Computed values

crystal	symmetry	case	functional	remark	result
C19H16BrOP	P21	-	r2SCAN+rVV10 shifted to the HSE06 gap	-	E_onset (direct absorption, α = 1/μm) 4.15 eV; calculated blueshift of the absorption onset from the bandgap 0.00 eV; E_onset (direct absorption, α = 10/μm) 4.17 eV; optical absorption coefficient for vertical transitions at a wavelength of 589 nm 0.00 per μm; ideal solar cell efficiency for a 0.5 μm thick absorber with direct absorption only 0.0 %
Ag₂TeO₃	P2₁/c	Ag vacancy (VAg), Wyckoff 4e, x = 0.26, y = 0.75, z = 0.89	r2SCAN with HSE06 band edges	further charges may be stable	no. of unpaired electrons for defect charge 0 1; no. of unpaired electrons for defect charge -1 0.00
lead gallium bromide PbGa₂Br₄	Cmmm	-	r2SCAN+rVV10	-	average volume per atom 33.4 Å^3/atom
C12H11N3O5	P21	-	r2SCAN+rVV10	-	minimum H–N interatomic distance 1.01 angstrom; minimum C–H interatomic distance 1.08 angstrom; minimum H–O interatomic distance 1.09 angstrom; minimum O–N interatomic distance 1.24 angstrom; minimum C–O interatomic distance 1.25 angstrom; minimum C–N interatomic distance 1.34 angstrom
Rh₆PdPt intermetallic	C2/m	-	r2SCAN	-	intraband plasma frequency 6.48 eV; √⟨v_F²⟩ 4.03 ×10⁵ m/s; product of resistivity and mean free path 5.26 ×10⁻¹⁶ Ω m²; minimum plasma frequency 6.22 eV; Drude plasma energy (maximum over directions) 6.67 eV; product of resistivity and electron mean free path along the most favourable axis 4.99 ×10⁻¹⁶ Ω m²
perovskite LuGaO₃	Pnma	-	r2SCAN	-	elastic modulus c11 358 GPa; elastic modulus c12 163 GPa; elastic modulus c13 146 GPa; elastic modulus c22 287 GPa; elastic modulus c23 140 GPa; elastic modulus c33 338 GPa
SnS on MoS2	-	-	r2SCAN+rVV10 with HSE06 band edges	-	electron barrier from MoS₂ into SnS 1.041 eV
rhombohedral PdCoO₂(0001) on a tetragonal TmOI(001) substrate, coincidence cell 2	-	-	r2SCAN+rVV10	this method failed a lab check: work of separation	interfacial work of separation 1.22 J/m2
Si₂N₂O	Cmc2₁	H–O complex (Hᵢ–O_N)	PBE0	the host may rearrange around O_N–H_i(-2)	binding energy E_b ((O_N-Hᵢ)′′ formed from O_N′ + Hᵢ′, positive = bound) 0.35 eV
barium beryllium telluride BaBeTe₂	I-42d	-	r2SCAN	-	crystallographic density D_x 5.29 g/cc; E_hull (compound itself excluded from the hull) 139 meV/atom; cohesive energy 3.75 eV atom⁻¹
KBa2TcO6	P21/c	-	r2SCAN	-	main component V_zz of the EFG tensor at K 0.94 ×10²¹ V/m²; EFG asymmetry parameter η at the K site 0.54; magnitude of e²qQ/h at the K site 1.37 MHz; highest pure quadrupole resonance frequency of potassium 0.716 MHz; main component V_zz of the EFG tensor at Ba -6.63 ×10²¹ V/m²; EFG asymmetry parameter η at the Ba site 0.06
cubic BaZrO₃(110) on a tetragonal CuInSe₂(110) substrate	-	-	r2SCAN+rVV10	-	interfacial work of separation 1.02 J/m2; minimum distance across the interface d_min 2.06 angstrom; interface dipole -0.885 eV
ScRu₂Sn intermetallic	P4/mmm	-	r2SCAN	-	main component V_zz of the EFG tensor at Sc -0.28 ×10²¹ V/m²; EFG asymmetry parameter η at the Sc site 0.00; magnitude of e²qQ/h at the Sc site 1.49 MHz; highest pure quadrupole resonance frequency of scandium 0.320 MHz; main component V_zz of the EFG tensor at Ru -3.27 ×10²¹ V/m²; EFG asymmetry parameter η at the Ru site 0.76
Ca2MnGaO5	Pnma	-	r2SCAN+U	-	one-dimensional r.m.s. amplitude of vibration of calcium atoms at 298 K 0.086 angstrom; one-dimensional r.m.s. amplitude of vibration of manganese atoms at 298 K 0.067 angstrom; one-dimensional r.m.s. amplitude of vibration of gallium atoms at 298 K 0.072 angstrom; one-dimensional r.m.s. amplitude of vibration of oxygen atoms at 298 K 0.091 angstrom
WB₂S₄	P6₃/mmc	-	r2SCAN+rVV10	-	average volume per atom 15.8 Å^3/atom
copper gallium phosphide Cu₄GaP₁₀	R3m	-	r2SCAN	-	main component V_zz of the EFG tensor at Ga -6.40 ×10²¹ V/m²; EFG asymmetry parameter η at the Ga site 0.00; magnitude of e²qQ/h at the Ga site 26.4 MHz; highest pure quadrupole resonance frequency of gallium 13.2 MHz